Calculated properties

crystal; symmetry; system; functional; remark; result
Sr3MgTa2O9; P-3m1; holes; r²SCAN + spin-orbit coupling; -; "thermopower at 600 K for a doping level of 1e+18 cm⁻³ 802 μV/K; thermopower at 600 K for a doping level of 1e+19 cm⁻³ 603 μV/K; thermopower at 600 K for a doping level of 1e+20 cm⁻³ 405 μV/K; thermopower at 600 K for a doping level of 1e+21 cm⁻³ 210 μV/K"
Ca5O6Sr; C2/m; p-type conduction; HSE06 + spin-orbit coupling; -; "thermopower at 600 K for a doping level of 1e+18 cm⁻³ 755 μV/K; thermopower at 600 K for a doping level of 1e+19 cm⁻³ 557 μV/K; thermopower at 600 K for a doping level of 1e+20 cm⁻³ 361 μV/K; thermopower at 600 K for a doping level of 1e+21 cm⁻³ 183 μV/K"
P2Se6Sr2; P21/c; mobile electrons; r²SCAN + spin-orbit coupling; -; "thermopower at 600 K for a doping level of 1e+18 cm⁻³ -707 μV/K; thermopower at 600 K for a doping level of 1e+19 cm⁻³ -509 μV/K; thermopower at 600 K for a doping level of 1e+20 cm⁻³ -312 μV/K; thermopower at 600 K for a doping level of 1e+21 cm⁻³ -129 μV/K"
Cu2InAlS4; I-42m; holes; r²SCAN + spin-orbit coupling; The undoped crystal's own electrons and holes change the coefficient by 10 μV/K or more up to 10¹⁸ per cm³ at 900 K, and the second set's often at heavier doping and lower temperature too. Those values hang on the gap, and on giving electrons and holes the same relaxation time. r2SCAN usually makes a gap too narrow. HSE06 gives these bands a gap of 1.75 eV; "thermopower at 600 K for a doping level of 1e+18 cm⁻³ 707 μV/K; thermopower at 600 K for a doping level of 1e+19 cm⁻³ 510 μV/K; thermopower at 600 K for a doping level of 1e+20 cm⁻³ 318 μV/K; thermopower at 600 K for a doping level of 1e+21 cm⁻³ 157 μV/K"
HMgNa3O8P2; P-1; mobile electrons; r²SCAN + spin-orbit coupling; -; "thermopower at 600 K for a doping level of 1e+18 cm⁻³ -492 μV/K; thermopower at 600 K for a doping level of 1e+19 cm⁻³ -296 μV/K; thermopower at 600 K for a doping level of 1e+20 cm⁻³ -122 μV/K"
B4Mg; Pnma; mobile electrons; r²SCAN + spin-orbit coupling; The undoped crystal's own electrons and holes change the coefficient by 10 μV/K or more up to 10¹⁹ per cm³ at 600 K and up to 10¹⁹ at 900 K, and the second set's often at heavier doping and lower temperature too. Those values, of which some even have their sign reversed, hang on the gap, and on giving electrons and holes the same relaxation time. r2SCAN usually makes a gap too narrow. HSE06 gives these bands a gap of 0.67 eV; "thermopower at 600 K for a doping level of 1e+18 cm⁻³ -229 μV/K; thermopower at 600 K for a doping level of 1e+19 cm⁻³ -439 μV/K; thermopower at 600 K for a doping level of 1e+20 cm⁻³ -256 μV/K; thermopower at 600 K for a doping level of 1e+21 cm⁻³ -87 μV/K"
monoclinic B12H12Na2; -; mobile electrons; r²SCAN + spin-orbit coupling; -; "thermopower at 600 K for a doping level of 1e+18 cm⁻³ -507 μV/K; thermopower at 600 K for a doping level of 1e+19 cm⁻³ -311 μV/K; thermopower at 600 K for a doping level of 1e+20 cm⁻³ -135 μV/K"
Ba2CaSe4Sr; P2/m; mobile electrons; r²SCAN + spin-orbit coupling; -; "thermopower at 600 K for a doping level of 1e+18 cm⁻³ -585 μV/K; thermopower at 600 K for a doping level of 1e+19 cm⁻³ -388 μV/K; thermopower at 600 K for a doping level of 1e+20 cm⁻³ -200 μV/K; thermopower at 600 K for a doping level of 1e+21 cm⁻³ -64 μV/K"
C4KLaN8Si; P21212; p-type conduction; HSE06 + spin-orbit coupling; -; "thermopower at 600 K for a doping level of 1e+18 cm⁻³ 742 μV/K; thermopower at 600 K for a doping level of 1e+19 cm⁻³ 544 μV/K; thermopower at 600 K for a doping level of 1e+20 cm⁻³ 346 μV/K; thermopower at 600 K for a doping level of 1e+21 cm⁻³ 149 μV/K"
GaAlSb2; P-4m2; electrons; r²SCAN + spin-orbit coupling; The undoped crystal's own electrons and holes change the coefficient by 10 μV/K or more up to 10¹⁸ per cm³ at 900 K, and the second set's often at heavier doping and lower temperature too. Those values hang on the gap, and on giving electrons and holes the same relaxation time. r2SCAN usually makes a gap too narrow. HSE06 gives these bands a gap of 0.86 eV; "thermopower at 600 K for a doping level of 1e+18 cm⁻³ -409 μV/K; thermopower at 600 K for a doping level of 1e+19 cm⁻³ -226 μV/K; thermopower at 600 K for a doping level of 1e+20 cm⁻³ -104 μV/K"
AsCaMgPSr; Cmc21; mobile electrons; r²SCAN + spin-orbit coupling; -; "thermopower at 600 K for a doping level of 1e+18 cm⁻³ -495 μV/K; thermopower at 600 K for a doping level of 1e+19 cm⁻³ -300 μV/K; thermopower at 600 K for a doping level of 1e+20 cm⁻³ -128 μV/K; thermopower at 600 K for a doping level of 1e+21 cm⁻³ -56 μV/K"
RuC4O4; Ibam; holes; r²SCAN + spin-orbit coupling; -; "thermopower at 600 K for a doping level of 1e+18 cm⁻³ 734 μV/K; thermopower at 600 K for a doping level of 1e+19 cm⁻³ 535 μV/K; thermopower at 600 K for a doping level of 1e+20 cm⁻³ 337 μV/K; thermopower at 600 K for a doping level of 1e+21 cm⁻³ 138 μV/K"
C18H15AgN4O4; P-1; electrons; r²SCAN + spin-orbit coupling; The electrons are so heavy that they may hop rather than move in bands, which the calculation assumes; "thermopower at 600 K for a doping level of 1e+18 cm⁻³ -762 μV/K; thermopower at 600 K for a doping level of 1e+19 cm⁻³ -563 μV/K; thermopower at 600 K for a doping level of 1e+20 cm⁻³ -364 μV/K; thermopower at 600 K for a doping level of 1e+21 cm⁻³ -157 μV/K"